DFT results

1. HoRuB2 (No. 62): DFT-r2SCAN energy above the convex hull 0.0 meV/atom, Fermi-level density of states 0.61 per eV per atom, band-structure Sommerfeld coefficient γ_band 5.80 mJ/(mol K²), volumetric mass density 9.76 g/cm^3
2. Sc3Ag2In4 (C2/m): DFT-r2SCAN energy above the convex hull 30 meV/atom, cohesive energy Ec 3.45 eV atom⁻¹, Fermi-level density of states 0.50 per eV per atom, band-structure Sommerfeld coefficient γ_band 10.71 mJ/(mol K²), volumetric mass density 6.97 g/cm^3
3. Co3GaAl2 (No. 123): PBEsol+DMFT electronic heat capacity coefficient 7.380 mJ/(mol K²)
4. Cu6BiSbSe8 (No. 38), +2.4% isotropic strain within the (001) plane: PBEsol+DMFT (remark: doubtful: differences from other cells or methods may come from unequal k-meshes, smearings or other settings) electronic heat capacity coefficient 23.78 mJ/(mol K²)
5. La4Bi2SbSe (P2/m): r2SCAN+rVV10 energy above the convex hull 10 meV/atom, cohesive energy Ec 5.03 eV atom⁻¹, Fermi-level density of states 0.31 per eV per atom, band-structure Sommerfeld coefficient γ_band 5.84 mJ/(mol K²), volumetric mass density 7.19 g/cm^3, formation energy with SOC -1.590 eV atom⁻¹
6. RuCo2NiAl4 (P4/mmm): PBEsol+DMFT electronic heat capacity coefficient 14.416 mJ/(mol K²)
7. AgCdBeInTe4 (No. 82): r2SCAN, harmonic top-to-bottom frequency ratio of the lowest-lying gap in the r2SCAN phonon spectrum (set to 1 in the absence of a gap) 2.22, DFT-r2SCAN zero point energy 25.8 meV/atom, harmonic vibrational entropy at 298 K from r2SCAN 338.4 J/(mol K)
8. BaLa2Co (No. 160): PBEsol+DMFT electronic heat capacity coefficient 9.392 mJ/(mol K²)
9. Pd9AuIn2 (No. 123): DFT-r2SCAN energy above the convex hull 21 meV/atom, cohesive energy Ec 4.10 eV atom⁻¹, Fermi-level density of states 0.75 per eV per atom, band-structure Sommerfeld coefficient γ_band 21.2 mJ/(mol K²), volumetric mass density 12.12 g/cm^3, formation energy with SOC -0.344 eV atom⁻¹
10. Dy2Rh3Sn5 (Cmc21): DFT-r2SCAN (remark: 4f levels left out) energy above the convex hull 0.0 meV/atom, Fermi-level density of states 0.39 per eV per atom, band-structure Sommerfeld coefficient γ_band 9.3 mJ/(mol K²), volumetric mass density 9.74 g/cm^3, formation energy with SOC -0.755 eV atom⁻¹
11. ZrCuAuAl (No. 187): DFT-r2SCAN energy above the convex hull 26 meV/atom, cohesive energy Ec 4.66 eV atom⁻¹, Fermi-level density of states 0.50 per eV per atom, band-structure Sommerfeld coefficient γ_band 4.68 mJ/(mol K²), volumetric mass density 9.29 g/cm^3, formation energy with SOC -0.533 eV atom⁻¹
12. YNi2In3 (No. 63): DFT-r2SCAN energy above the convex hull 92 meV/atom, cohesive energy Ec 3.78 eV atom⁻¹, Fermi-level density of states 0.52 per eV per atom, band-structure Sommerfeld coefficient γ_band 7.32 mJ/(mol K²), volumetric mass density 7.97 g/cm^3